Simulation summary

Y7HfGeW7O32 (P1); r2SCAN+U; cell volume V (48 atoms): 602.9 Å³; volume per atom: 12.56 Å³
Ag2BiGeO5 (P-1); r2SCAN+rVV10; unit cell volume (Z = 2): 270.5 Å³; volume per atom: 15.03 Å³
Y12Co5Bi (Immm); DFT (r2SCAN); unit cell volume: 904.7 Å³; number of atoms in the cell: 36
Rb2KNF6 (Fm-3m); DFT (PBEsol); volume of the conventional unit cell: 630.1 Å³; number of atoms in the cell: 40
Na2BrCl3 (C2/m); DFT (r2SCAN); unit cell volume: 309.8 Å³; number of formula units Z: 2; volume per atom: 25.82 Å³
LuPdAl (P-62m); DFT (r2SCAN); volume of the unit cell (9 atoms): 170.6 Å³
Zn2SiO4 (Fd-3m); DFT (PBEsol); unit cell volume (Z = 8): 543.6 Å³; volume per atom: 9.707 Å³
LaYInZn (F-43m); DFT (r2SCAN); unit cell volume: 432.1 Å³; number of atoms in the cell: 16
Li5Zn6Sc3S13 (P3m1); DFT (r2SCAN); unit cell volume (Z = 1): 493.3 Å³
LiTi4Si4 (Immm); DFT (r2SCAN); unit-cell volume (Z = 2): 276.7 Å³; volume per atom: 15.37 Å³
ordered In0.4Ga0.6N (Imm2); DFT (PBEsol); volume of the conventional unit cell (20 atoms): 257.9 Å³
ErCo6Al6 (Immm); DFT (PBE); conventional cell volume (26 atoms): 350.7 Å³; volume per atom: 13.49 Å³
KLiCdS2 (R3m); r2SCAN+rVV10; unit-cell volume (hexagonal axes): 2066 Å³; number of formula units Z: 18
NaBaHfBiO6 (F-43m); AM05; cell volume (40 atoms): 567.9 Å³; volume per atom: 14.20 Å³
AgCu4F8 (C2/m); r2SCAN+U; cell volume: 379.6 Å³; number of atoms in the cell: 26; volume per atom: 14.60 Å³
IrAgCu2Al4 (P3m1); SOGGA; volume of the conventional unit cell (8 atoms): 118.1 Å³
TmPd4In3 (R-3m); DFT (PBE); conventional cell volume (hexagonal axes): 446.4 Å³; number of atoms in the cell: 24
K3Gd3P4S16 (C2/c); r2SCAN+rVV10; unit-cell volume (Z = 4): 2675 Å³; volume per atom: 25.72 Å³
hafnium pentatelluride (HfTe5) (Cmcm); r2SCAN+rVV10; volume of the unit cell (Z = 4): 807.8 Å³; volume per atom: 33.66 Å³
SrIr2In9 (P6/mmm); DFT (r2SCAN); unit cell volume: 293.8 Å³; number of atoms in the cell: 12
Zr4CoIr (I422); DFT (r2SCAN); unit cell volume: 233.5 Å³; number of atoms in the cell: 12
Mn4Fe2Ga3 (P-3m1); DFT (r2SCAN); volume of the conventional unit cell: 122.3 Å³; number of formula units Z: 1
Au2Ag3NiIn2 (Amm2); DFT (r2SCAN); unit cell volume (16 atoms): 277.4 Å³; volume per atom: 17.34 Å³
Ni3O4 (Cmmm); PBE+U; volume of the unit cell: 146.0 Å³; number of formula units Z: 2